Formula  Symmetry  Theory  Plasma frequency [eV]  rms electron group velocity at E$_F$ [×10⁵ m/s]  ρλ [×10⁻¹⁶ Ω m²]  Minimum plasma energy ħω_p [eV]  ħω_p (max) [eV]  ρλ along the most favorable axis [×10⁻¹⁶ Ω m²]
Pt$_9$VSc$_2$  P4/mmm  r²SCAN  3.88  3.69  13.8  3.23  4.17  12.0
hexagonal Laves phase Re$_2$Lu  -  r²SCAN  4.09  4.15  13.3  3.98  4.30  11.7
SrAg2AuIn  Imm2  r²SCAN  5.32  9.00  16.0  4.69  5.74  14.0
AlZr$_2$Si$_3$  Amm2  r²SCAN  3.45  5.46  24.4  2.60  4.49  15.9
Au$_6$Zr$_2$Mg  C2/m  r²SCAN  3.70  5.19  20.5  3.36  4.31  16.2
SnCr$_5$Se$_8$  Cm  r²SCAN  0.97  1.78  104  0.41  1.49  46.9
Sn$_2$Pd$_8$B  Immm  r²SCAN  5.24  6.82  12.7  4.24  5.79  10.4
Ti4NbZn  C2/m  r²SCAN  2.63  2.13  16.7  2.30  3.10  12.8
Ca2TiIr4Si3  P-4m2  r²SCAN  3.22  4.09  19.9  2.04  3.66  15.3
MgNiIn2  Cmcm  r²SCAN  5.42  7.97  14.0  4.41  6.18  11.2
Nb$_3$TiC$_2$As$_2$  P3m1  r²SCAN  3.98  5.73  18.5  3.81  4.30  16.0
BiAlTaO6  P312  r²SCAN  2.55  3.00  24.8  2.38  2.86  19.7
InMgSi  P2$_1$/m  r²SCAN  4.92  8.77  19.8  2.44  5.89  13.9
Pt$_2$Te$_3$  R$\bar{3}$m  r²SCAN+rVV10  3.59  6.79  27.0  2.33  4.08  21.0
NiY$_6$Te$_5$  C2/m  r²SCAN+rVV10  1.29  2.57  85.1  1.25  1.32  76.9
LaMgCu2Al  I-4m2  r²SCAN  4.95  4.54  9.96  4.26  5.26  8.65